When Li2SnSe3 (Imm2) is calculated with SevenNet-0 (machine-learned potential), the unit cell volume (12 atoms) is 313.1 Å³.

We ran r2SCAN on gamma-Rh2Zn11 and found that its unit cell volume (52 atoms) is 725.9 Å³ and its volume per atom is 13.96 Å³.

When RbAgHgSe2 (C2/m) is calculated with r2SCAN, the unit cell volume (20 atoms) is 611.0 Å³.

We ran r2SCAN on Ag3MgF6 (P21/c) and found that its unit cell volume is 266.6 Å³ and its number of atoms in the cell is 20.

When Hf3NbAl2 (P-3m1) is calculated with r2SCAN, the unit cell volume is 114.3 Å³ and the number of atoms in the cell is 6.

We ran r2SCAN+rVV10 on TlCe2S6 (Immm) and found that its unit cell volume (Z = 2) is 452.0 Å³.

We ran r2SCAN+rVV10 on InAlF4 (P-42_1m) and found that its unit cell volume is 161.0 Å³ and its number of formula units Z is 2.

When MgZnTi2O6 (R3) is calculated with PBE, the unit cell volume (hexagonal axes) is 317.9 Å³ and the number of formula units Z is 3.

We ran r2SCAN+rVV10 on Cs3Na2I3Br2 (I4/mmm) and found that its unit cell volume is 893.2 Å³ and its number of formula units Z is 2.

We ran r2SCAN+rVV10 on KCuSc2Te4 (R3m) and found that its unit cell volume (hexagonal axes) is 693.4 Å³ and its number of atoms in the cell is 24.

We ran PBE on POF3 (R3m) and found that its unit cell volume (hexagonal axes) is 318.9 Å³ and its number of formula units Z is 3.

When La2Hf2O5Se2 (I4/mmm) is calculated with r2SCAN, the unit cell volume is 408.7 Å³ and the number of formula units Z is 2.

We ran PBEsol on Cu4InGa3O8 (P-3m1) and found that its unit cell volume is 185.7 Å³ and its number of formula units Z is 1.

When ZrTaPt8 (Cmmm) is calculated with r2SCAN, the unit cell volume is 319.4 Å³ and the number of formula units Z is 2.

When Mo2BC (Cmcm) is calculated with r2SCAN+rVV10, the unit cell volume (16 atoms) is 164.5 Å³ and the volume per atom is 10.28 Å³.

When Ti2Nb (P6/mmm) is calculated with r2SCAN, the unit cell volume is 53.40 Å³ and the number of atoms in the cell is 3.